First-principles data

orthorhombic Mo₂CoRh₅ in Amm2 | r²SCAN | mean Bader charge (Mo): 0.97 e | mean Bader charge (Co): 0.16 e | mean Bader charge (Rh): -0.42 e
rhombohedral Mg₄ZnGa₂ in R3̄m | r²SCAN | mean Bader charge (Mg): 1.50 e | mean Bader charge (Zn): -1.09 e | mean Bader charge (Ga): -2.44 e
monoclinic Sr₂AcPaP₄ in P2/m | r2SCAN+rVV10 | mean Bader charge (Sr): 1.44 e | mean Bader charge (Ac): 1.84 e | mean Bader charge (Pa): 2.03 e | mean Bader charge (P): -1.69 e
monoclinic Ce₃ScHf₂P₆ in C2/m | r²SCAN | mean Bader charge (Ce): 1.58 e | mean Bader charge (Sc): 1.69 e | mean Bader charge (Hf): 1.90 e | mean Bader charge (P): -1.70 e
monoclinic C₂H₈NO₂P in P2₁/c | r2SCAN+rVV10 | mean Bader charge (C): -0.56 e | mean Bader charge (H): 0.24 e | mean Bader charge (P): 3.47 e | mean Bader charge (O): -1.54 e | mean Bader charge (N): -1.21 e
orthorhombic La₅Rh₂In₂ in Cmce | r²SCAN | mean Bader charge (La): 1.16 e | mean Bader charge (Rh): -1.65 e | mean Bader charge (In): -1.25 e
hexagonal Mg₃RuPd₂Ga₃ in P6̄2m | r²SCAN | mean Bader charge (Mg): 1.59 e | mean Bader charge (Ru): -1.28 e | mean Bader charge (Pd): -1.57 e | mean Bader charge (Ga): -0.12 e
monoclinic C₁₄H₁₃N₃O₃ in Cc | r2SCAN+rVV10 | mean Bader charge (C): 0.34 e | mean Bader charge (H): 0.14 e | mean Bader charge (O): -1.21 e | mean Bader charge (N): -1.00 e
tetragonal Pd₁₅PtBi₄ in P4/mmm | r²SCAN | mean Bader charge (Pd): -0.16 e | mean Bader charge (Pt): -0.31 e | mean Bader charge (Bi): 0.69 e
monoclinic C₁₃H₁₄ClN in P2₁ | r2SCAN+rVV10 | mean Bader charge (C): -0.01 e | mean Bader charge (H): 0.15 e | mean Bader charge (N): -1.16 e | mean Bader charge (Cl): -0.76 e
tetragonal Fe₅GeB₂ in I4/mcm | r²SCAN | mean Bader charge (Fe): 0.39 e | mean Bader charge (Ge): -0.57 e | mean Bader charge (B): -0.70 e
Tl5PS4Cl2 in Amm2 | r2SCAN+rVV10 | mean Bader charge (Tl): 0.65 e | mean Bader charge (P): 1.55 e | mean Bader charge (S): -0.84 e | mean Bader charge (Cl): -0.71 e